DFT results

Task: estimate the r2SCAN+U+rVV10 result for NiHfCl6 in P-31c.
Answer: splitting between the top valence band and the next same-spin band 0.00 eV

Q: What does r2SCAN give for La3Pt4In2Ge2 in P-3m1, trigonal?
A: The intraband plasma frequency is 3.29 eV, the √⟨v_F²⟩ is 4.92 ×10⁵ m/s, the λ × ρ0 is 23.3 ×10⁻¹⁶ Ω m², the plasma frequency along the direction where it is lowest is 1.10 eV, the ωp,max is 3.95 eV and the product of resistivity and electron mean free path along the most favourable axis is 16.2 ×10⁻¹⁶ Ω m².

Task: estimate the the study of doping limits (r2SCAN+rVV10, against HSE06's band edges) result for defect chalcopyrite HgIn2Te4 in I-4, tetragonal.
Answer: E_CBM − E_pin for n-type doping 0.03 eV and EF − EV at the p-type doping limit 0.35 eV

Q: What does r2SCAN+rVV10 give for IrO2(100) (P42/mnm)/AgInTe2(110) (I-42d)?
A: The shortest distance across the interface is 2.17 Å and the interface dipole potential is 0.96 eV.